Formula	Space group	System	Functional	Remark	κph along b (300 K, Peierls–Boltzmann equation, r²SCAN+U, mass substitution on one element) [W m-1 K-1]	κL along c at 300 K (r2SCAN+U BTE, modified mass for one element) [W m-1 K-1]
ScCrAsO6	No. 9	temperature: 300, mass of: As, mass: 121.8	Boltzmann equation in r2SCAN+U, with As's mass set to 121.8	without scattering by spins	10.33	7.27